First-principles data

cubic TiNiSi in F-43m, #216, +1.2% uniaxial strain along [001] | GGA-PBEsol | theoretical energy gap: 0.7 eV